Calculated properties

* O9Se3W (space group Cc, No. 9): r2SCAN+rVV10 mean Bader charge (W) 3.12 e, mean Bader charge (Se) 2.12 e, mean Bader charge (O) -1.05 e
* β-Ga2O3 (space group C2/m, No. 12), (Li_i–S_O) defect complex: HSE06 hybrid DFT (remark: shallow levels aren't counted) lowest stable charge 1 e
* ordered Na0.5Li0.5SnS2 (space group Fmm2, No. 42): r2SCAN meta-GGA absorption of a small sphere in water (400 to 700 nm) 17 μm²/μm³, absorption of a small sphere in water (700 to 1350 nm) 3.1 μm²/μm³
* Br6NaPuRb (space group P-31c, No. 163): r2SCAN+U formation energy -1.75 eV/atom